La3SnN2 (I4/mmm) | MACE-MPA-0 (machine-learned potential) | volume of the unit cell 293.0 Å³ | number of atoms in the cell 12
GaAlO3 (R-3) | GGA-PBEsol | volume of the unit cell (hexagonal axes) 273.7 Å³ | number of formula units Z 6 | volume per atom 9.124 Å³
Cs3RbAs4O8 (Pm) | PBE+D3(BJ) | volume of the unit cell 343.5 Å³ | number of formula units Z 1
AgInSb (I4mm) | MACE-MPA-0 (machine-learned potential) | volume of the unit cell (Z = 2) 144.9 Å³